orthorhombic ordered Ga0.1875Al0.8125 in Amm2 was studied in r²SCAN, where its width of hyperbolic range equals 0.00 eV and its mean interband ε2 from 800 to 2500 nm equals 57.

monoclinic CuGeTe4 in C2/m was studied in r²SCAN+rVV10, where its width of hyperbolic range equals 0.00 eV and its mean interband ε2 from 800 to 2500 nm equals 61.

Within r²SCAN+rVV10, tetragonal La2Pt2Bi in P4/mbm is found to have a width of hyperbolic range of 0.00 eV and a mean interband ε2 from 800 to 2500 nm of 29.

tetragonal SrMg4In15 in P4/mmm was studied in r²SCAN, where its width of hyperbolic range equals 0.00 eV and its mean interband ε2 from 800 to 2500 nm equals 92.

Within r²SCAN, orthorhombic NbIr5 in Cmmm is found to have a width of hyperbolic range of 0.00 eV and a mean interband ε2 from 800 to 2500 nm of 69.

tetragonal MgCo4P2 in P4_2/mnm was studied in r²SCAN, where its width of hyperbolic range equals 0.00 eV and its mean interband ε2 from 800 to 2500 nm equals 44.

orthorhombic MoNi4Cu2 in Cmmm was studied in r²SCAN, where its width of hyperbolic range equals 0.00 eV and its mean interband ε2 from 800 to 2500 nm equals 58.

monoclinic Au2InSn in Pm was studied in r²SCAN, where its width of hyperbolic range equals 0.00 eV and its mean interband ε2 from 800 to 2500 nm equals 58.